First-principles data

* CrPd2Zn (Fmmm): DFT (LDA) density of states within about 0.4 eV of the Fermi level 0.682 states/eV per atom, largest spin moment on one atom 3.027 μB